Mn8Si in I4/mmm by DFT-PBEsol -> unit cell volume (18 atoms) 188.8 Å³
Li2BeF4 in I-42m by HSEsol -> unit cell volume (14 atoms) 148.4 Å³
FePt6Zn in P4/mmm by DFT (r2SCAN) -> unit cell volume 117.7 Å³, number of atoms in the cell 8
Hf3AlN in Cmcm by DFT-PBEsol -> unit cell volume 326.2 Å³, number of atoms in the cell 20
Ni5Ga2P in Cmmm by DFT (r2SCAN) -> unit cell volume (32 atoms) 379.5 Å³
K4Na2AsP in P-6m2 by DFT (LDA) -> unit cell volume 230.7 Å³, number of formula units Z 1, volume per atom 28.84 Å³
ZrSn2O6 in Pbcn by r2SCAN+rVV10 -> unit cell volume (36 atoms) 432.0 Å³
K2Cu2HfTe4 in C2/m by DFT (r2SCAN) -> unit cell volume 511.2 Å³, number of formula units Z 2
CaZrO3 in R-3 by rigid-ion Morse (force field) -> unit cell volume (hexagonal axes, 30 atoms) 417.6 Å³, volume per atom 13.92 Å³
CdZnSeTe in R3m by PBE+D3(BJ) -> unit cell volume (hexagonal axes) 343.7 Å³, number of formula units Z 3
In3NAs2 in P3m1 by PBEsol+D3(BJ) -> unit cell volume 273.4 Å³, number of atoms in the cell 12, volume per atom 22.79 Å³
RbBrF2 in R-3m by hybrid DFT (HSE06) -> unit cell volume (hexagonal axes, 12 atoms) 334.0 Å³